Simulation summary

Q: What does LDA give for monoclinic Al₂As₂InN [Cm, no. 8]?
A: The cell volume V is 225.6 Å³ and the number of formula units Z is 2.

Q: What does SevenNet-0 (machine-learned potential) give for monoclinic C₄HfNb₅ [C2/m, no. 12]?
A: The cell volume V is 269.3 Å³ and the number of formula units Z is 2.